First-principles data

compound  space group  theory  mean atomic volume [Å3/atom]
Li2Ni3Zn4  P-3m1  GGA-PBEsol  12